{"formula": "lutetium copper selenide (LuCuSe2)", "sg": "I-42d", "xc": "DFT (r2SCAN)", "unit cell volume [Å³]": 411.5, "number of atoms in the cell": 16, "volume per atom [Å³]": 25.72}
{"formula": "MgHg4Se3Te2", "sg": "R3m", "xc": "DFT (PBEsol)", "cell volume V (hexagonal axes) [Å³]": 917.7, "number of formula units Z": 3}
{"formula": "gadolinium metaborate", "sg": "R3c", "xc": "DFT (r2SCAN)", "unit cell volume (hexagonal axes) [Å³]": 678.0, "number of formula units Z": 6, "volume per atom [Å³]": 11.30}
{"formula": "beta′-TaRu", "xc": "DFT (PBEsol)", "volume of the unit cell [Å³]": 30.96, "number of atoms in the cell": 2}
{"formula": "Pb2Sn2SeS2Te", "sg": "Amm2", "xc": "r²SCAN+rVV10+SOC", "volume of the conventional unit cell (16 atoms) [Å³]": 437.5}
{"formula": "Ru-Ir-Rh-Co compound Ru4IrRh3Co6", "sg": "Pm", "xc": "DFT (PBEsol)", "cell volume (14 atoms) [Å³]": 173.9}
{"formula": "chalcopyrite BeSiSb2", "sg": "I-42d", "xc": "HSEsol", "unit cell volume (Z = 4) [Å³]": 381.4, "volume per atom [Å³]": 23.84}
{"formula": "Mg-Ag-In compound MgAg2In", "sg": "Fm-3m", "xc": "rSCAN", "unit cell volume [Å³]": 299.2, "number of atoms in the cell": 16, "volume per atom [Å³]": 18.70}
{"formula": "zirconium oxide (Zr3O4)", "sg": "I-43d", "xc": "DFT (PBE)", "unit cell volume (28 atoms) [Å³]": 311.4}
{"formula": "tin arsenide (Sn3As4)", "sg": "P-43m", "xc": "MS2", "unit-cell volume (Z = 1) [Å³]": 191.0, "volume per atom [Å³]": 27.28}
{"formula": "C8 N8 Ni2 W1", "sg": "I4/mcm", "xc": "DFT (r2SCAN)", "volume of the unit cell (Z = 4) [Å³]": 1492}
{"formula": "As2 Ga1 In3 N2", "sg": "Cm", "xc": "DFT (r2SCAN)", "volume of the conventional unit cell [Å³]": 317.4, "number of atoms in the cell": 16}
{"formula": "Ba3 O32 P8 Pd1 V4", "sg": "P1", "xc": "r²SCAN+U", "unit cell volume (Z = 1) [Å³]": 659.0, "volume per atom [Å³]": 13.73}
{"formula": "ScInBN3", "sg": "P3m1", "xc": "DFT (PBEsol)", "volume of the conventional unit cell [Å³]": 58.24, "number of atoms in the cell": 6}
{"formula": "Ga1 O3 Sb1", "sg": "Pcca", "xc": "DFT (PBEsol)", "conventional cell volume [Å³]": 265.2, "number of atoms in the cell": 20}
{"formula": "Au2AsPO8", "sg": "P-4", "xc": "rSCAN", "volume of the conventional unit cell [Å³]": 155.5, "number of formula units Z": 1}
{"formula": "Ba4 Ge1 Si7", "sg": "C2", "xc": "PET-OMat-S (machine-learned potential)", "cell volume (24 atoms) [Å³]": 628.2}
{"formula": "calcium magnesium manganese phosphide (CaMgMnP2)", "sg": "P3m1", "xc": "DFT (r2SCAN)", "volume of the conventional unit cell (Z = 1) [Å³]": 103.3}
{"formula": "rocksalt cadmium selenide", "xc": "DFT-LDA", "unit cell volume (Z = 4) [Å³]": 171.9}
{"formula": "Rh2NiSn", "sg": "Fm-3m", "xc": "PET-OMat-S (machine-learned potential)", "unit cell volume (16 atoms) [Å³]": 237.0}
{"formula": "Ni3Pb", "sg": "I4/mmm", "xc": "DFT (r2SCAN)", "cell volume V (8 atoms) [Å³]": 106.4}
{"formula": "Al1 Be1 Cu1 Hg1 Te4", "sg": "I-4", "xc": "r²SCAN+rVV10", "unit cell volume [Å³]": 437.8, "number of atoms in the cell": 16, "volume per atom [Å³]": 27.36}
{"formula": "indium gallium antimonide (InGa3Sb4)", "sg": "Pm-3m", "xc": "DFT (PBEsol)", "cell volume V [Å³]": 194.6, "number of formula units Z": 1}
{"formula": "barium oxalate", "sg": "P-1", "xc": "DFT (r2SCAN)", "unit-cell volume [Å³]": 191.1, "number of atoms in the cell": 14}